Computed values

compound & space group & method & r2SCAN superconducting critical temperature from the anisotropic Eliashberg equations with any spin–orbit coupling (SOC) correction applied [K] \\
\hline
Zr2Zn2In & Cmmm & anisotropic Eliashberg theory in r2SCAN & 0.1 \\